Computed values

InLi2Pd (#216) by SevenNet-l3i5 (machine-learned potential) -> cell volume V 264.5 Å³, number of formula units Z 4
AlFe4Ni15 (#123) by r2SCAN meta-GGA -> unit cell volume 217.6 Å³, number of atoms in the cell 20, volume per atom 10.88 Å³